Computed values

Q: What does r2SCAN+rVV10 give for ZrIr3 (100)/MgSe (100)?
A: The shortest distance across is 2.64 Å and the interface dipole is 0.545 eV.

Task: estimate the r2SCAN+rVV10 result for ScNi2 (100)/HgCdO2 (11-1).
Answer: shortest distance across 1.86 Å and interface dipole -1.07 eV

Task: estimate the r2SCAN+rVV10 result for P-3m1 PtSe2(0001) on R-3m Bi2GeTe4(0001).
Answer: shortest distance across 3.47 Å

Task: estimate the r2SCAN+rVV10 result for C2/c Cu6Sn5(100) on F-43m InP(110).
Answer: shortest distance across 2.25 Å and interface dipole -0.0615 eV